Calculated properties

When a two-dimensional crystal of ReMoS₄ in Pm (1 layer) is calculated with r2SCAN+D3(BJ)-ATM, the cleavage energy is 0.34 J/m².

When a two-dimensional crystal of SnCuO₂ in P4mm (3 layers) is calculated with DFT-LDA (remark: doubtful), the cleavage energy is 0.34 J/m².

We ran PBE+D3(BJ) on a two-dimensional crystal of α-silver(II) fluoride (1 layer) and found that its cleavage energy is 0.55 J/m².

We ran r2SCAN+D3(BJ) on a two-dimensional crystal of CdCl₂ (cadmium chloride) in P4̄m2 (1 layer) and found that its cleavage energy is 0.19 J/m².

We ran vdW-DF2 on a two-dimensional crystal of 2H graphite (carbon) (2 layers) and found that its cleavage energy is 0.44 J/m².

When a two-dimensional crystal of VScTe₁₀ in Amm2 (1 layer) is calculated with PBE+D3(BJ), the cleavage energy is 0.38 J/m².

We ran PET-OMat-S+D3(BJ) (machine-learned potential) on a two-dimensional crystal of AsI₃ (arsenic triiodide) in P3̄1m (2 layers) and found that its cleavage energy is 0.21 J/m².

When a two-dimensional crystal of ordered GaSe₀.₅S₀.₅ in C2/m (2 layers) is calculated with PET-MAD-S 1.6+D3(BJ) (machine-learned potential), the cleavage energy is 0.31 J/m².

We ran PET-OMAD-S+D3(BJ) (machine-learned potential) on a two-dimensional crystal of GaIn₅Se₆ in Cm (2 layers) and found that its cleavage energy is 0.50 J/m².

When a two-dimensional crystal of ordered GeS₀.₅Se₀.₅ in Pm (1 layer) is calculated with rev-vdW-DF2, the cleavage energy is 0.50 J/m².

We ran PBE+D3(BJ) on a two-dimensional crystal of HfNCl (hafnium nitride chloride) in R3̄m (1 layer) and found that its cleavage energy is 0.29 J/m².

When a two-dimensional crystal of InS (indium monosulfide) in R3m (1 layer) is calculated with PET-MAD-S 1.6+D3(BJ) (machine-learned potential), the cleavage energy is 0.31 J/m².

When a two-dimensional crystal of Fe₂AsCl in P4mm (1 layer) is calculated with rev-vdW-DF2, the cleavage energy is 0.36 J/m².

We ran PET-OMAD-S+D3(BJ) (machine-learned potential) on a two-dimensional crystal of Bi₂Sb₂S₃Te₃ in Cm (1 layer) and found that its cleavage energy is 0.63 J/m².

We ran PET-MAD-S 1.6+D3(BJ) (machine-learned potential) on a two-dimensional crystal of ordered Ga₀.₅Al₀.₅Te in P3m1 (1 layer) and found that its cleavage energy is 0.25 J/m².

We ran PBE+D3(BJ) on a two-dimensional crystal of MoHfS₄ in Pm (1 layer) and found that its cleavage energy is 0.51 J/m².

When a two-dimensional crystal of ordered InSe₀.₅S₀.₅ in P6₃mc (1 layer) is calculated with PBE+D3(BJ), the cleavage energy is 0.29 J/m².

When a two-dimensional crystal of 3R-tantalum disulfide in R3m (3 layers) is calculated with PBE+D3(BJ), the cleavage energy is 0.57 J/m².

When a two-dimensional crystal of monoclinic indium monoselenide (3 layers) is calculated with SevenNet-0+D3(BJ) (machine-learned potential), the cleavage energy is 0.50 J/m².

When a sheet of TiSnSe4 in P2/m (1 layer) is calculated with DFT-LDA, the cleavage energy is 0.25 J/m².

When a two-dimensional crystal of GaTlSeTe in R3m (2 layers) is calculated with PBE+D3(BJ), the cleavage energy is 0.33 J/m².

We ran SevenNet-0+D3(BJ) (machine-learned potential) on a two-dimensional crystal of gamma-gallium selenide (2 layers) and found that its cleavage energy is 0.32 J/m².

We ran SevenNet-l3i5+D3(BJ) (machine-learned potential) on a two-dimensional crystal of H₄SnN₂F₂ in C2/m (2 layers) and found that its cleavage energy is 0.54 J/m².

We ran MACE-MPA-0+D3(BJ) (machine-learned potential) on a two-dimensional crystal of CeOS in P3m1 (2 layers) and found that its cleavage energy is 0.29 J/m².